Calculated properties

SrAs2O6 [P-31m], interstitial H, in the growth that favours it most / r²SCAN with HSE06 band edges / formation energy in the +1 charge state with the Fermi level at the valence band maximum: -2.15 eV / formation energy in the 0 charge state with the Fermi level at the valence band maximum: 2.57 eV / formation energy in the -1 charge state with the Fermi level at the valence band maximum: 7.02 eV
wurtzite AlN [P63mc, #186], interstitial Al (Al_i), Δμ at the growth limit of lowest defect ΔHf / r²SCAN with HSE06 band edges / formation energy in the +3 charge state with the Fermi level at the valence band maximum: -2.42 eV / formation energy in the +2 charge state with the Fermi level at the valence band maximum: 1.32 eV / formation energy in the +1 charge state with the Fermi level at the valence band maximum: 5.06 eV / formation energy in the 0 charge state with the Fermi level at the valence band maximum: 10.12 eV / formation energy in the -2 charge state with the Fermi level at the valence band maximum: 21.14 eV / formation energy in the -3 charge state with the Fermi level at the valence band maximum: 27.31 eV
beta-TeO2, missing Te atom (VTe), Δμ at the growth limit of lowest defect ΔHf / r²SCAN+rVV10 with HSE06 band edges / formation energy in the +2 charge state with the Fermi level at the valence band maximum: 2.41 eV / formation energy in the -4 charge state with the Fermi level at the valence band maximum: 10.39 eV
aragonite (CaCO3), substitutional La impurity at the Ca site (LaCa), Δμ at the growth limit of lowest defect ΔHf / r²SCAN with HSE06 band edges (remark: further charges may be stable) / formation energy in the +1 charge state with the Fermi level at the valence band maximum: -2.91 eV / formation energy in the 0 charge state with the Fermi level at the valence band maximum: 2.18 eV / formation energy in the -1 charge state with the Fermi level at the valence band maximum: 5.63 eV
W7MoSe16 [P-6m2], Nb on W's site, site 3k at 0.83 0.17 0.5, in the growth that favours it most / r²SCAN+rVV10 with HSE06 band edges / formation energy in the 0 charge state with the Fermi level at the valence band maximum: 0.32 eV / formation energy in the -1 charge state with the Fermi level at the valence band maximum: 0.41 eV
ordered In0.25Ga1.75O3 [P-1, #2], Ga antisite on the In site (GaIn), Δμ at the growth limit of lowest defect ΔHf / r²SCAN with HSE06 band edges / formation energy in the 0 charge state with the Fermi level at the valence band maximum: -0.05 eV
As2O5 [P41212, #92], missing As atom (VAs), 4a site at x = 0.1, y = 0.1, z = 0, in equilibrium with the competing phases the host would decompose into / r²SCAN with HSE06 band edges / formation energy in the -3 charge state with the Fermi level at the valence band maximum: 16.39 eV / formation energy in the -5 charge state with the Fermi level at the valence band maximum: 23.46 eV
Al4Y2Sr6O15 [C2, #5], missing Sr atom (VSr), 4c site (0.16, 0.56, 0.97), most favorable growth conditions for this defect / r²SCAN with HSE06 band edges (remark: further charges may be stable) / formation energy in the -1 charge state with the Fermi level at the valence band maximum: 4.40 eV / formation energy in the -2 charge state with the Fermi level at the valence band maximum: 6.06 eV